Calculated properties

According to r2SCAN, the CuIn₃P₂S₂(001) surface (P-4m2) (top layer half a plane of Cu, then S) has an outward shift δz of outer Cu atoms with respect to mid-slab of -1.02 angstrom.
At the r²SCAN+rVV10 level, Li₂PbPuBr₈ (P-1) shows a formation energy from the elements of -1.47 eV per atom.
At the r²SCAN with spin–orbit coupling level, electrons in Sr(BF4)2 (P-3m1) shows a (PF/τ)_max (300 K) of 3.5 ×10¹⁰ W/(m K² s), a (PF/τ)_max (600 K) of 9.8 ×10¹⁰ W/(m K² s) and a (PF/τ)_max (900 K) of 17 ×10¹⁰ W/(m K² s).
According to PBEsol, Y₂Ga₃ (Cmcm) has a θD from the mean sound velocity of 353.5 K.
According to r2SCAN, the Sc₅Ti₃N₈(0001) surface (R-3m) (top layer half a plane of Sc, then 4 N) has a mean surface excess energy per unit area of 3.20 J/m2 and an isotropic part of the mean tensile surface stress of 0.6 N/m.
According to HSE06, the N-H pair (Nᵢ–Hᵢ) in wurtzite GaN (P6₃mc) has a pair binding energy for Hᵢ⁺ + Nᵢ⁺ → (Hᵢ–Nᵢ)²⁺ (isolated defects minus complex) of -0.13 eV, a pair binding energy for Hᵢ⁺ + Nᵢ⁰ → (Hᵢ–Nᵢ)⁺ (isolated defects minus complex) of 1.79 eV and a pair binding energy for Hᵢ⁺ + Nᵢ⁻ → (Hᵢ–Nᵢ)⁰ (isolated defects minus complex) of 2.67 eV.
According to PBEsol, Pb3Sn3S2Se4 (P-3m1) has a minimum optical phonon frequency ω_min at the Γ point (imaginary modes negative) of 31.59 cm-1.
At the r²SCAN with spin–orbit coupling level, mobile electrons in Th₂N₂Te (I4/mmm) shows a thermopower at room temperature for a doping level of 1e+18 cm⁻³ of -693 μV K⁻¹, a thermopower at room temperature for a doping level of 1e+19 cm⁻³ of -496 μV K⁻¹, a thermopower at room temperature for a doping level of 1e+20 cm⁻³ of -301 μV K⁻¹ and a thermopower at room temperature for a doping level of 1e+21 cm⁻³ of -130 μV K⁻¹.